r2SCAN with HSE06 band edges predicts that a strontium monovacancy in Be2SrN2 in I4/mcm, No. 140 (remark: further charges may be stable) has a transition level above valence band (-1/-2) of 0.80 eV and a transition level below conduction band (-1/-2) of 2.26 eV.
r2SCAN+rVV10 gives SrTeS3 in Pna2_1, No. 33 a mean phonon frequency (Sr) of 96 cm-1, a mean phonon frequency (Te) of 132 cm-1 and a mean phonon frequency (S) of 200 cm-1.